DFT results

Crystal	Symmetry	Theory	Result
Li2Mn3GeO8	C2/m, no. 12	r2SCAN+U shifted to the HSE06 gap	refractive index at 589 nm (at 44° from a) 2.17; refractive index at 589 nm (at 36° from b) 2.26; refractive index at 589 nm (at 37° from c) 2.34
KBeCl3	C2/m, no. 12	r2SCAN+rVV10 shifted to the HSE06 gap	refractive index at 589 nm (at 41° from c) 1.66; refractive index at 589 nm (at 43° from a) 1.67; refractive index at 589 nm (along b) 1.68
Cs2YScSe4	P-3m1, no. 164	r2SCAN+rVV10 shifted to the HSE06 gap	refractive index at 589 nm (across c) 2.51; refractive index at 589 nm (along c) 2.39
Sr5MnFe4O10	Fmmm, no. 69	r2SCAN+U shifted to the HSE06 gap	refractive index at 589 nm (along a) 2.10; refractive index at 589 nm (along b) 2.35; refractive index at 589 nm (along c) 2.24